Computed values

Task: estimate the r2SCAN+U+rVV10 result for MnH2Cl4 (space group C2/m).
Answer: energy above the ground-state hull 24 meV per atom and crystallographic density D_x 2.39 g/cm³

Q: What does r2SCAN meta-GGA give for AuScS2 (space group R-3m, No. 166) (in the AuAlS2 lattice)?
A: The calculated E_gap is 0.81 eV.

Task: estimate the r2SCANh, of the electrons alone, at long wavelengths result for Sm3CuGeS7 (space group P6_3, No. 173).
Answer: birefringence magnitude 0.051 and index of refraction 2.586

Q: What does r2SCAN meta-GGA give for FrK2PtO2 (space group Pnnm, No. 58)?
A: The electron DOS effective mass is 3.8 m₀, the conduction-band effective DOS at 300 K is 1.8e+20 per cm³, the separation between the lowest conduction band and the next one of the same spin is 0.00 eV, the energy of the opposite-spin conduction band minimum above the CBM is 1.18 eV, the hole effective mass is 13 m₀ and the hole density-of-states effective mass is 12 m₀.

Q: What does PBEsol+D3(BJ) give for Sr3ZnGe3Si2 (space group P-62m)?
A: The ΔH_f is -0.40 eV/atom.

Task: estimate the r2SCAN+SOC result for valence-band holes in K3PtH5 (space group P4/mbm, No. 127).
Answer: thermoelectric power (TEP) at 600 K with doping of 1e+18 per cubic centimetre 732 μV/K, thermoelectric power (TEP) at 600 K with doping of 1e+19 per cubic centimetre 534 μV/K, thermoelectric power (TEP) at 600 K with doping of 1e+20 per cubic centimetre 338 μV/K and thermoelectric power (TEP) at 600 K with doping of 1e+21 per cubic centimetre 162 μV/K

Q: What does r2SCAN meta-GGA give for CoNiCu2 (space group R3m, No. 160)?
A: The site-resolved magnetic moment (Co) is 1.98 Bohr magnetons and the site-resolved magnetic moment (Ni) is 0.68 Bohr magnetons.

Task: estimate the HSE06 hybrid DFT result for O_N in amorphous HfSiNO (atomic ratio Hf:Si:N:O = 18.2:18.2:18.2:45.5) (mean value for the sites sampled) (remark: this method missed its lab check in oxides; a learned potential made the glass; only 1 of 6 sites gave a value).
Answer: vertical charge transition level above the VBM, charge +1 to 0 3.94 eV, vertical trap depth below the conduction band edge for q = +1 → 0 0.33 eV, vertical charge transition level above the VBM, charge 0 to -1 4.84 eV and vertical trap depth below the conduction band edge for q = 0 → -1 -0.57 eV